La3MoN5 (I4/mcm) / r²SCAN shifted to the HSE06 gap / calculated absorption edge offset above Eg 0.62 eV / photon energy hν at the 10 per micron onset of direct absorption 2.86 eV / α_direct at λ = 589 nm 0.75 per μm / ideal PCE at 0.5 μm absorber thickness (direct transitions only) 16.0 %
AcMg3P3 (R-3) / r²SCAN+rVV10 shifted to the HSE06 gap / calculated absorption edge offset above Eg 0.43 eV / photon energy hν at the 10 per micron onset of direct absorption 2.68 eV / α_direct at λ = 589 nm 0.00 per μm / ideal PCE at 0.5 μm absorber thickness (direct transitions only) 11.2 %
CsNdZnTe3 (Cmcm) / r²SCAN+rVV10 shifted to the HSE06 gap (remark: 4f levels left out) / calculated absorption edge offset above Eg 0.17 eV / photon energy hν at the 10 per micron onset of direct absorption 2.69 eV / α_direct at λ = 589 nm 0.072 per μm / ideal PCE at 0.5 μm absorber thickness (direct transitions only) 17.1 %
SiTe (silicon monotelluride) (Cm) / r²SCAN+rVV10 shifted to the HSE06 gap / calculated absorption edge offset above Eg 0.29 eV / photon energy hν at the 10 per micron onset of direct absorption 1.34 eV / ideal PCE at 0.5 μm absorber thickness (direct transitions only) 23.4 %
TlSr2SbO6 (P21/c) / r²SCAN shifted to the HSE06 gap / calculated absorption edge offset above Eg 0.46 eV / photon energy hν at the 10 per micron onset of direct absorption 3.18 eV / α_direct at λ = 589 nm 0.00 per μm / ideal PCE at 0.5 μm absorber thickness (direct transitions only) 5.7 %
Mg3HgO4 (Pmn21) / r²SCAN shifted to the HSE06 gap / calculated absorption edge offset above Eg 0.25 eV / photon energy hν at the 10 per micron onset of direct absorption 3.42 eV / α_direct at λ = 589 nm 0.00 per μm / ideal PCE at 0.5 μm absorber thickness (direct transitions only) 6.1 %
K3AuSn4 (Pmmn) / r²SCAN shifted to the HSE06 gap / calculated absorption edge offset above Eg 0.10 eV / photon energy hν at the 10 per micron onset of direct absorption 1.23 eV / α_direct at λ = 589 nm 26 per μm / ideal PCE at 0.5 μm absorber thickness (direct transitions only) 24.2 %
Lu4N2S3 (C2/m) / r²SCAN shifted to the HSE06 gap / calculated absorption edge offset above Eg 0.96 eV / photon energy hν at the 10 per micron onset of direct absorption 3.66 eV / α_direct at λ = 589 nm 0.00 per μm / ideal PCE at 0.5 μm absorber thickness (direct transitions only) 3.6 %
KAsSe2 (Cc) / r²SCAN+rVV10 shifted to the HSE06 gap / calculated absorption edge offset above Eg 0.12 eV / photon energy hν at the 10 per micron onset of direct absorption 2.84 eV / α_direct at λ = 589 nm 0.00 per μm / ideal PCE at 0.5 μm absorber thickness (direct transitions only) 13.1 %
CsKCd2P2 (P-3m1) / r²SCAN+rVV10 shifted to the HSE06 gap / calculated absorption edge offset above Eg 0.02 eV / photon energy hν at the 10 per micron onset of direct absorption 1.84 eV / α_direct at λ = 589 nm 11 per μm / ideal PCE at 0.5 μm absorber thickness (direct transitions only) 31.6 %
K4SnSe4 (Pnma) / r²SCAN+rVV10 shifted to the HSE06 gap / calculated absorption edge offset above Eg 0.07 eV / photon energy hν at the 10 per micron onset of direct absorption 3.21 eV / α_direct at λ = 589 nm 0.00 per μm / ideal PCE at 0.5 μm absorber thickness (direct transitions only) 8.0 %
CaV(BO3)2 (P-1) / r²SCAN+U shifted to the HSE06 gap / calculated absorption edge offset above Eg 0.32 eV / photon energy hν at the 10 per micron onset of direct absorption 4.24 eV / α_direct at λ = 589 nm 0.00 per μm / ideal PCE at 0.5 μm absorber thickness (direct transitions only) 3.8 %